Sc2SeTe2 (space group R-3m, rhombohedral) by DFT (LDA) → atomic volume 24.9 Å³/atom
LaYSe4 (space group C2/m, monoclinic) by MS1 → atomic volume 28.8 Å³/atom
Zr4AgN2 (space group Cmcm, orthorhombic) by DFT-r2SCAN → atomic volume 16.1 Å³/atom
Y3Ni6Cu2 (space group Im-3m, cubic) by DFT-r2SCAN → atomic volume 15.3 Å³/atom
Zr5RhCu4 (space group P4/mmm) by DFT-r2SCAN → atomic volume 17.4 Å³/atom
AgMnIrCl6 (space group P-31c, trigonal) by r2SCAN+U → atomic volume 22.6 Å³/atom
In2Ga5P7 (space group R3m, rhombohedral) by DFT-PBEsol → atomic volume 21.6 Å³/atom
La4IrSeS2 (space group P2/m, monoclinic) by DFT-PBEsol → atomic volume 25.7 Å³/atom